formula & symmetry & theory & energy difference ΔE (non-polar reference minus polar structure) [meV atom⁻¹] \\
\hline
10H-silicon carbide & P3m1 & DFT (r2SCAN) & 471 \\